Computed values

Formula; Space group; Theory; Result
HfCuGe; P6₃/mmc; DFT-PBEsol; "volume of the unit cell (6 atoms) 93.72 Å³; volume per atom 15.62 Å³"
SrInF₅; P1̄; DFT-PBEsol; "volume of the unit cell 110.3 Å³; number of atoms in the cell 7"
KWO₂N; Pmc2₁; r2SCAN+rVV10; volume of the unit cell (10 atoms) 129.7 Å³
CuCl₂; P4/mmm; GFN1-xTB (tight binding); "volume of the unit cell 70.51 Å³; number of formula units Z 1"